Simulation summary

Crystal	Symmetry	Theory	Result
ordered Mg0.25Cd0.75S	P-43m, No. 215	r2SCAN+rVV10	theoretical density 4.17 g cm⁻³; energy above the lowest-energy combination of other phases 17 meV/atom; cohesive energy of the solid 3.26 eV/atom
Hf1 Rh1 Sn1 Tc1	F-43m, No. 216	r²SCAN	density of states at the Fermi energy 0.036 per eV per atom
Ba1 Cu2	I41/amd, No. 141	r²SCAN	product of resistivity and electron mean free path along the least favourable axis 26.0 ×10⁻¹⁶ Ω m²
F3 Pd1	R-3c, No. 167	r²SCAN	logarithmic volume derivative of the magnetic moment -0.02; inverse volume compressibility 35.9 GPa